DFT results

C10H17O2PS (space group C2, No. 5) / HSE06 / computed Eg: 6.04 eV
In6Ag12Mg (space group R-3, No. 148) / r2SCAN / electronic DOS at the Fermi energy: 0.32 per eV per atom